Sr₂La₃H₁₃ (C2, No. 5)
functional: r2SCAN
volume of the conventional unit cell: 450.4 Å³
number of formula units Z: 2
volume per atom: 12.51 Å³

Li₂CdI₄ (I4̄2m, No. 121)
functional: B3LYP+SOC
volume of the conventional unit cell: 574.2 Å³
number of formula units Z: 2

Hf₂Ti₂CN₃ (Pmmm, No. 47)
functional: r2SCAN
cell volume V: 86.72 Å³
number of formula units Z: 1

YGa₂ (I4₁/amd, No. 141)
functional: LDA
unit-cell volume (12 atoms): 236.0 Å³